Calculated properties

Compound  Space group  Case  Method  Remark  Heat of formation [eV per atom]
Ni3IrPt2  #156  -  r²SCAN  -  -0.01
Ni7Si  #225  -  r²SCAN  -  -0.20
RbC2N3  #14  -  r²SCAN  -  -0.25
Au5Zn4Ge  P4/mmm  -  r²SCAN  -  -0.11
LiZn3  #194  -  r²SCAN  -  -0.16
TiTaCo2Ir2Zn2  #115  -  r²SCAN  -  -0.51
La2Pd3Ge2  #12  -  r²SCAN  -  -0.87
In2Al2P3As  #115  -  r²SCAN  -  -0.53
MnPd2  Cmcm  -  MS-PBEl  not the ground state; doubtful: it includes the strain energy of another functional's geometry  -0.33
RaSi2S5  #227  -  r²SCAN  -  -1.27
Sc7Rh3  #186  -  r²SCAN  -  -0.64
CuIrGa2  Fm-3m  -  PET-OMAD-S (machine-learned potential)  -  -0.20
Zr3S4Se2  #12  -  rev-vdW-DF2  -  -1.63
NbVGaC  #164  -  r²SCAN  -  -0.56
CuAlO(OH)2  #4  -  r2SCAN+D4  -  -1.67
VCuSi2  #194  -  r²SCAN  -  -0.01
K3CeBi2Te6  C2/m  -  r2SCAN+rVV10  -  -1.04
BaNbF7  #11  -  r2SCAN+rVV10  -  -3.78
BaSrCu3O5  #38  -  HSE  -  -1.37
LaCu2Al4  Pnma  -  r²SCAN  -  -0.43
Cu2ZnSnSe2S2  #113  2 + 2 superlattice  r²SCAN  -  -0.52
Li3Y3AgCuZn  #174  -  PET-OMat-S (machine-learned potential)  -  -0.16
YbTaRu2  #123  -  r²SCAN  -  -0.41
LiCu2PdCl6  P1  -  r²SCAN  -  -0.92